Computed values

r2SCAN with HSE06's shift predicts that amorphous Si32Ge9Se59 (remark: a learned potential made the glass) has a refractive index at 1550 nm of 2.364.
r2SCAN gives trigonal Tc₂Ag₂Zn in P3̄m1, no. 164 (NM calculation) a density of 10.35 g/cm³, a cohesive energy of 3.94 eV/atom and a states at Fermi level of 0.452 per eV per atom.
r2SCAN+rVV10 gives Zr2O2SeS in P4mm a density of 6.30 g/cm³, an energy above competing phases of 23 meV/atom and a cohesive energy of 6.65 eV/atom.
r2SCAN predicts that tetragonal Ra₂CuSi₂O₇ in P4̄2₁m, no. 113 has an energy above hull of 28 meV/atom, a cohesive energy of 5.75 eV/atom, a density of 5.90 g/cm³ and a formation energy with spin-orbit coupling of -2.742 eV/atom.
r2SCAN+rVV10 gives rhombohedral ZnMnTeSe in R3m, no. 160 (evaluated at temperature T = 300 K) a cubic forces at classical thermal displacements percent of harmonic of 23, a four phonon percent of heat carrying phonons scattering of 20 and a tunnelling percent of conductivity of 1.
r2SCAN+rVV10 gives monoclinic Na₂MgSn₂Se₆ in C2/m, no. 12 a computed band gap of 1.2 eV.
r2SCAN gives orthorhombic ZnAl₁₄Si in Amm2, no. 38 a states at the Fermi level per eV per atom of its element (Zn 3d) of 0.018, a states at the Fermi level per eV per atom of its element (Al 3p) of 0.24 and a states at the Fermi level per eV per atom of its element (Si 3p) of 0.24.
r2SCAN predicts that tetragonal ScNb₄C₄ in I4/m, no. 87 has an elastic constant (C11) of 419 GPa, an elastic constant (C12) of 112 GPa, an elastic constant (C13) of 108 GPa, an elastic constant (C33) of 545 GPa, an elastic constant (C44) of 142 GPa and an elastic constant (C66) of 166 GPa.
HSE06 predicts that Ge2Si3C3 in P3m1 (+3% shear strain between [11-20] and [1-100]) has a computed band gap of 0.0 eV.
r2SCAN+rVV10 predicts that C12H12BIN2O3 in P-1 has an electrons per atom (filled shells, C 2p) of 2.8, a band centre from the valence band top (filled shells, C 2p) of -4.78 eV, an electrons per atom (filled shells, H 1s) of 0.6, a band centre from the valence band top (filled shells, H 1s) of -6.24 eV, an electrons per atom (filled shells, B 2p) of 1.3 and a band centre from the valence band top (filled shells, B 2p) of -4.81 eV.
r2SCAN shifted to the HSE06 gap predicts that trigonal Rb₃SmV₂O₈ in P3̄m1, no. 164 has a refractive index at 589 nm (across c) of 1.84 and a refractive index at 589 nm (along c) of 1.89.
r2SCAN+rVV10 with HSE06 band edges predicts that the MoTe₂(0001) [P6₃/mmc]/HfGeO₄(112) [I4₁/a] heterointerface has a valence offset (film less substrate) of 2.98 eV and a conduction offset (film less substrate) of -2.06 eV.
HSE06 predicts that tetragonal GdSeF in P4/nmm, no. 129 has a computed least direct gap of 1.82 eV.
r2SCAN predicts that rhombohedral Na₄ScNp₃S₈ in R3̄m, no. 166 has a field gradient Vzz (Sc) of 0.144 ×10²¹ V/m², a field gradient's asymmetry (Sc) of 0.00, a quadrupole coupling size (Sc) of 0.764 MHz and a highest NQR line (Sc) of 0.164 MHz.
r2SCAN gives the (001) face of monoclinic SrAg₃Sb₂ in C2/m, no. 12 a work function of 3.2 eV.
r2SCAN predicts that zinc chloroborate boracite (remark: signs depend on the cell's orientation) has a second-harmonic coefficient (d22) of -0.84 pm/V, a second-harmonic coefficient (d33) of 0.44 pm/V and a second-harmonic coefficient (d31) of 0.25 pm/V.